DFT results

rhombohedral LaAlO₃
functional: DFT-r2SCAN
unit cell volume (hexagonal axes, 30 atoms): 327.3 Å³
volume per atom: 10.91 Å³

ordered Ta₈CuAuAl₀.₅Ga₁.₅ (I422, tetragonal)
functional: PET-MAD-S 1.6 (machine-learned potential)
volume of the conventional unit cell: 811.4 Å³
number of atoms in the cell: 48

Zr₃Ti₃Sn₂Si (P6̄2m, hexagonal)
functional: DFT-r2SCAN
unit cell volume: 178.3 Å³
number of atoms in the cell: 9

CsSnCl₃ (Pna2₁, orthorhombic)
functional: r2SCAN+rVV10
unit cell volume (20 atoms): 671.0 Å³

NiCu₂Sn₃ (Cmmm, orthorhombic)
functional: DFT-r2SCAN
unit-cell volume: 218.9 Å³
number of atoms in the cell: 12

ScMgRhSn (F4̄3m, cubic)
functional: DFT-r2SCAN
unit cell volume (Z = 4): 283.8 Å³
volume per atom: 17.74 Å³

Ca₂CoNi₂ (C2/m, monoclinic)
functional: DFT-r2SCAN
remark: not the ground state
volume of the unit cell (Z = 2): 183.2 Å³
volume per atom: 18.32 Å³

Al₂SiTe (I4̄2d, tetragonal)
functional: DFT-HSE06
volume of the conventional unit cell (Z = 4): 422.1 Å³
volume per atom: 26.38 Å³

Ga₃AlP₂Sb₂ (P3m1, trigonal)
functional: WC
volume of the conventional unit cell: 196.6 Å³
number of formula units Z: 1
volume per atom: 24.57 Å³

Ca3Al2TiSi3O13F2 (P-1)
functional: DFT-HSE06
cell volume V: 530.4 Å³
number of formula units Z: 2
volume per atom: 11.05 Å³

NiRuTaTe₂ (P2₁/m, monoclinic)
functional: r2SCAN+rVV10
unit cell volume: 409.6 Å³
number of atoms in the cell: 20

BaAg₂O₂ (I4₁/amd, tetragonal)
functional: DFT-PBEsol
unit cell volume: 360.2 Å³
number of formula units Z: 4